Computed values

## Sr3Ni2Cu2As4 in P-3m1
r²SCAN results
volume: 21.0 Å³ per atom

## SrBeSbH in P3m1, +1.5% uniaxial strain along [0001]
SOGGA11 results
volume: 20.5 Å³ per atom

## W4Ti in R-3m
DFT-LDA results
volume: 15.2 Å³ per atom

## La2InSe in Cmcm
r²SCAN+rVV10 results
volume: 30.5 Å³ per atom

## CaMg3Se4 in Cm, at 1 GPa
DFT-LDA results
volume: 24.7 Å³ per atom

## BiSc2S in R3m
r²SCAN results
volume: 21.8 Å³ per atom

## BaHAt in P4/nmm
HSE results
volume: 30.9 Å³ per atom

## BeSc3B5 in R32
r²SCAN+rVV10 results
volume: 10.6 Å³ per atom